Experiment gives SeO2 (P42/mbc) a density of 4.161 g/cm³ (selenolite, tetragonal, 299 K, X-ray diffraction). α-selenium dioxide was studied in r2SCAN, where its calculated density equals 4.05 g/cm3, its E_hull (compound itself excluded from the hull) equals -206 meV atom⁻¹ and its cohesive energy equals 3.44 eV/atom.

Within PBE, tetragonal Ta3Ni in I-4 is found to have a calculated density of 15.02 g/cm3, an E_hull (compound itself excluded from the hull) of 85 meV atom⁻¹, a cohesive energy of 7.39 eV/atom and an electronic density of states at the Fermi level N(EF) of 0.91 per eV per atom.

Within PBE, MnFe2IrSi2 in P-3m1 is found to have a calculated density of 9.72 g/cm3, an E_hull (compound itself excluded from the hull) of 13 meV atom⁻¹, a cohesive energy of 5.47 eV/atom and an electronic density of states at the Fermi level N(EF) of 0.34 per eV per atom.

Within r2SCAN, monoclinic KLaPdO3 in C2/m is found to have a calculated density of 5.75 g/cm3, an E_hull (compound itself excluded from the hull) of -14 meV atom⁻¹ and a cohesive energy of 5.08 eV/atom.

Within r2SCAN, orthorhombic LiPtAs in Cmcm is found to have a calculated density of 9.10 g/cm3, a cohesive energy of 3.98 eV/atom and an electronic density of states at the Fermi level N(EF) of 0.26 per eV per atom.

Within r²SCAN+rVV10, cubic cesium tin iodide in Pm-3m is found to have a calculated density of 4.51 g/cm3, an E_hull (compound itself excluded from the hull) of 27 meV atom⁻¹ and a cohesive energy of 2.76 eV/atom.

NaTl-type LiGa (ε_biax = -1% in the (001) plane) was studied in PBEsol, where its calculated density equals 4.412 g/cm3.

Within r²SCAN+rVV10, trigonal TlLaSnCl6 in P3 is found to have a calculated density of 4.78 g/cm3, an E_hull (compound itself excluded from the hull) of 6 meV atom⁻¹ and a cohesive energy of 3.95 eV/atom.

Within r2SCAN, Na4V2O7 in C2/c is found to have a calculated density of 2.64 g/cm3, an E_hull (compound itself excluded from the hull) of 15 meV atom⁻¹ and a cohesive energy of 4.97 eV/atom.

monoclinic Cs2La3YCl14 in P21/m was studied in r²SCAN+rVV10, where its calculated density equals 3.48 g/cm3, its E_hull (compound itself excluded from the hull) equals 23 meV atom⁻¹ and its cohesive energy equals 4.59 eV/atom.

orthorhombic LiMgFeF6 in Cmmm was studied in r²SCAN+U, where its calculated density equals 3.42 g/cm3 and its E_hull (compound itself excluded from the hull) equals 12 meV atom⁻¹.

Within PBEsol, tetragonal GePbC2 in P-4m2 is found to have a calculated density of 8.554 g/cm3, a mean nearest-neighbor separation of 2.074 angstrom, a unit-cell parameter a of 3.446 angstrom, a lattice constant c of 4.968 angstrom and a Pb-site bond length averaged over the 4 nearest neighbours of 2.241 angstrom.